DFT results

amorphous Ge14Si18Se68 by HSE06 (remark: a learned potential made the glass) → computed bandgap energy with band tails omitted 2.499 eV